DFT results

Be2Te7Cl6 (space group Pnnm), Se on Cl's site, site 8h at 0.14 0.15 0.15 / r2SCAN+rVV10 with HSE06 band edges / (+/0) charge transition level above the VBM: 0.42 eV / donor ionization energy (+/0): 1.38 eV / acceptor ionization energy (0/-): 0.54 eV / (0/-) charge transition level below the CBM: 1.26 eV
triclinic Sr3Ge2B6O16 (space group P-1, no. 2), strontium-site lithium (Li_Sr), at (0, 0, 0), Wyckoff 1a / r2SCAN with HSE06 band edges (remark: further charges may be stable) / acceptor ionization energy (0/-): 1.94 eV / (0/-) charge transition level below the CBM: 4.67 eV
orthorhombic Zn2BeO3 (space group Imm2, no. 44), zinc-site lithium (Li_Zn) / r2SCAN with HSE06 band edges (remark: further charges may be stable) / acceptor ionization energy (0/-): 0.77 eV / (0/-) charge transition level below the CBM: 2.81 eV
monoclinic Zn2Sn2AsP3 (space group C2, no. 5), zinc-site lithium (Li_Zn) / HSE06 / acceptor ionization energy (0/-): 0.02 eV / (0/-) charge transition level below the CBM: 1.37 eV
α-alumina (space group R-3c, no. 167), hafnium-hafnium pair (Hf_Al–Hf_Al) / r²SCAN / (2+/+) charge transition level above the VBM: 4.50 eV / (+/0) charge transition level above the VBM: 5.32 eV / acceptor ionization energy (0/-): 6.18 eV / (-/2-) charge transition level above the VBM: 7.07 eV
Pb(OH)Cl (space group C2/m), C on O's site / r2SCAN+rVV10 with HSE06 band edges / (4+/3+) charge transition level above the VBM: 1.05 eV / (4+/3+) charge transition level below the CBM: 2.73 eV / (3+/2+) charge transition level above the VBM: 1.07 eV / (3+/2+) charge transition level below the CBM: 2.71 eV / (2+/+) charge transition level above the VBM: 1.46 eV / (2+/+) charge transition level below the CBM: 2.32 eV
tetragonal CuAlSnSe4 (space group I-4, no. 82), tin-site antimony (Sb_Sn) / HSE06 / (+/0) charge transition level above the VBM: 0.83 eV / donor ionization energy (+/0): 0.76 eV / acceptor ionization energy (0/-): 1.03 eV / (0/-) charge transition level below the CBM: 0.55 eV
orthorhombic MgHf2O5 (space group Cmcm, no. 63), magnesium-site lithium (Li_Mg) / r2SCAN with HSE06 band edges / acceptor ionization energy (0/-): 1.47 eV / (0/-) charge transition level below the CBM: 4.98 eV
rhombohedral RbSmO2 (space group R-3m, no. 166), samarium on the rubidium site (Sm_Rb) / r2SCAN with HSE06 band edges (remark: further charges may be stable; 4f levels left out) / (2+/+) charge transition level above the VBM: 4.21 eV / (2+/+) charge transition level below the CBM: 0.72 eV
Sc40O60 glass, scandium-site titanium (Ti_Sc), site average / r²SCAN (remark: the same calculation in HSE06 failed its lab check; a learned potential made the glass) / (+/0) charge transition level above the VBM: 3.16 eV / acceptor ionization energy (0/-): 4.01 eV
HfO2 (space group Pca21), vacancy of Hf next to a vacancy of O / PBE0 (remark: v_Hf–v_O(-4) may not be converged; v_Hf–v_O(-6) may not be converged) / (4-/6-) charge transition level above the VBM: 6.17 eV
monoclinic zirconia (space group P21/c, no. 14), nitrogen-nitrogen pair (N_O–N_O) / HSE06 (remark: N_O–N_O(+6) may not be converged) / (6+/4+) charge transition level above the VBM: 0.65 eV / (6+/4+) charge transition level below the CBM: 4.56 eV